Simulation summary

Q: What does DFT-r2SCAN give for Li2NbO2N (C2/c)?
A: The E_f is -2.11 eV/atom.